Calculated properties

At the r²SCAN level, AlFeMn2 (Pmmm) shows a d_NN(Mn–Al) of 2.63 Å and a d_NN(Mn–Fe) of 2.63 Å.

At the r²SCAN level, Zr3N2 (P-3m1) shows a density of electronic states at ε_F of 0.50 per eV per atom.

According to HSE, UCeK2N4 (P2/m) has a calculated energy band gap of 2.65 eV.

According to HSE06 with spin-orbit coupling, K2AgVS4 (Fddd) (on the r2SCAN+rVV10 structure) has a calculated energy band gap of 2.32 eV.

According to HSE, S_As-S_As in gallium monoarsenide (GaAs) (remark: the host may rearrange around S_As–S_As(0)) has a (2+/0) transition level above the valence band of 1.15 eV and a (2+/0) transition level below the conduction band of 0.20 eV.

According to HSE, YNa2KCl6 (R3) (-3% biaxial strain in the (0001) plane) has an atomic volume of 27.9 Å3/atom.

According to HSE, the point defect Cl_O in Nb2Ba4O9 (P6_3/m) (site 12i at 0.11 0.36 0.61) has a (1+/0) donor level above the valence band of 3.73 eV, a (1+/0) donor level below the conduction band of 1.43 eV, a (0/1-) acceptor level above the valence band of 4.16 eV and a (0/1-) acceptor level below the conduction band of 1.00 eV.

According to r2SCAN + SOC, Cr5Se6S2 (P-3m1) has an orbital contribution to the S magnetic moment with spins oriented along the c axis of 0.005 μB and an orbital magnetic moment of sulfur with spins along the a axis of 0.003 μB.

At the r²SCAN level, Ag2MgGeO4 (I-4) shows an elastic stiffness constant C16 of -1.7 GPa.

According to GGA-PBEsol, Ti2Hf2CN (Pm) has a lowest ω_opt(Γ) (< 0 if imaginary) of 63.34 cm^-1, an electron-phonon coupling parameter of 0.346 and an electronic MFP λ_e (T = 300 K) of 5.375 nm.

At the r²SCAN level, Au2RhY5 (Pbam) shows a DOS(E_F) (with SOC) of 0.71 per eV per atom.

According to GGA-PBEsol, Ag3CsBr4 (Pm-3m) (remark: doubtful) has a hole effective mass (harmonic mean over directions) of 0.733 m₀.